1. EuCoOS (space group P63mc): DFT-r2SCAN total magnetic moment 4.0 μB/formula unit
2. FeB-type YPt (space group Pnma): DFT-r2SCAN total magnetic moment 0.00 μB/formula unit
3. AgCrTiS4 (space group P2/m): DFT-r2SCAN total magnetic moment 0.00 μB/formula unit
4. Mg18Hg17BeS36 (space group C2): DFT-r2SCAN total magnetic moment 0.00 μB/formula unit
5. orthorhombic perovskite sodium manganese trifluoride: MS2 (remark: in its own antiferromagnetic order) total magnetic moment 0.00 μB/formula unit
6. Mg2GaPN4 (space group Pc): r2SCAN+rVV10 total magnetic moment 0.00 μB/formula unit
7. Y4CAsS2 (space group I4/mmm): DFT-r2SCAN total magnetic moment 0.00 μB/formula unit
8. Si28C3P (space group I-43m): B3LYP total magnetic moment 0.00 μB/formula unit